Computed values

Task: estimate the r²SCAN result for monoclinic Bi2MgO4 in C2/m, monoclinic.
Answer: rms displacement along one axis at 298 K (Bi) 0.089 Å, rms displacement along one axis at 298 K (Mg) 0.094 Å and rms displacement along one axis at 298 K (O) 0.094 Å

Task: estimate the r²SCAN result for half-Heusler YPdBi in F-43m.
Answer: rms displacement along one axis at 298 K (Y) 0.081 Å, rms displacement along one axis at 298 K (Pd) 0.090 Å and rms displacement along one axis at 298 K (Bi) 0.078 Å

Q: What does r2SCAN+rVV10 give for ScBr3 in R-3?
A: The rms displacement along one axis at 298 K (Sc) is 0.132 Å and the rms displacement along one axis at 298 K (Br) is 0.147 Å.

Task: estimate the r²SCAN result for orthorhombic CuKS4Y2 in Cmcm, orthorhombic.
Answer: rms displacement along one axis at 298 K (K) 0.130 Å, rms displacement along one axis at 298 K (Y) 0.084 Å, rms displacement along one axis at 298 K (Cu) 0.109 Å and rms displacement along one axis at 298 K (S) 0.092 Å

Task: estimate the r²SCAN result for tetragonal SiZr2 in I4/mcm, tetragonal.
Answer: rms displacement along one axis at 298 K (Zr) 0.061 Å and rms displacement along one axis at 298 K (Si) 0.067 Å

Q: What does r²SCAN give for Rb2Hf3OF12 in R-3m?
A: The rms displacement along one axis at 298 K (Rb) is 0.140 Å, the rms displacement along one axis at 298 K (Hf) is 0.068 Å, the rms displacement along one axis at 298 K (O) is 0.080 Å and the rms displacement along one axis at 298 K (F) is 0.104 Å.

Q: What does r²SCAN give for orthorhombic AlCaFO4Sr2 in Fmmm, orthorhombic?
A: The rms displacement along one axis at 298 K (Sr) is 0.080 Å, the rms displacement along one axis at 298 K (Ca) is 0.080 Å, the rms displacement along one axis at 298 K (Al) is 0.065 Å, the rms displacement along one axis at 298 K (O) is 0.097 Å and the rms displacement along one axis at 298 K (F) is 0.105 Å.

Q: What does r2SCAN+U give for perovskite CrO3Tb?
A: The rms displacement along one axis at 298 K (Tb) is 0.062 Å, the rms displacement along one axis at 298 K (Cr) is 0.052 Å and the rms displacement along one axis at 298 K (O) is 0.070 Å.

Task: estimate the r²SCAN result for Al2O4Zn spinel in Fd-3m, cubic.
Answer: rms displacement along one axis at 298 K (Zn) 0.064 Å, rms displacement along one axis at 298 K (Al) 0.057 Å and rms displacement along one axis at 298 K (O) 0.061 Å

Task: estimate the r2SCAN+U result for LiNiAsO4 in Pnma.
Answer: rms displacement along one axis at 298 K (Li) 0.135 Å, rms displacement along one axis at 298 K (Ni) 0.070 Å, rms displacement along one axis at 298 K (As) 0.064 Å and rms displacement along one axis at 298 K (O) 0.083 Å

Q: What does r²SCAN give for orthorhombic O4RhScZn in Imma, orthorhombic?
A: The rms displacement along one axis at 298 K (Zn) is 0.077 Å, the rms displacement along one axis at 298 K (Sc) is 0.072 Å, the rms displacement along one axis at 298 K (Rh) is 0.056 Å and the rms displacement along one axis at 298 K (O) is 0.072 Å.

Q: What does r2SCAN+rVV10 give for trigonal Ba3STe2 in P-3m1, trigonal?
A: The rms displacement along one axis at 298 K (Ba) is 0.107 Å, the rms displacement along one axis at 298 K (Te) is 0.108 Å and the rms displacement along one axis at 298 K (S) is 0.112 Å.

Q: What does r²SCAN give for monoclinic Mg2O7V2 in C2/m, monoclinic?
A: The rms displacement along one axis at 298 K (Mg) is 0.089 Å, the rms displacement along one axis at 298 K (V) is 0.094 Å and the rms displacement along one axis at 298 K (O) is 0.116 Å.

Task: estimate the r²SCAN result for YbCoGa5 in P4/mmm.
Answer: rms displacement along one axis at 298 K (Yb) 0.066 Å, rms displacement along one axis at 298 K (Co) 0.071 Å and rms displacement along one axis at 298 K (Ga) 0.089 Å

Task: estimate the r²SCAN result for ScRu2 in P63/mmc.
Answer: rms displacement along one axis at 298 K (Sc) 0.084 Å and rms displacement along one axis at 298 K (Ru) 0.073 Å

Q: What does r²SCAN give for LuNbO4 in P2/c?
A: The rms displacement along one axis at 298 K (Lu) is 0.063 Å, the rms displacement along one axis at 298 K (Nb) is 0.058 Å and the rms displacement along one axis at 298 K (O) is 0.077 Å.